PET-OMat-S (machine-learned potential) run on Al5 Nb1 (R-3c) finished: cell volume V (hexagonal axes) = 589.2 Å³, number of formula units Z = 6, volume per atom = 16.37 Å³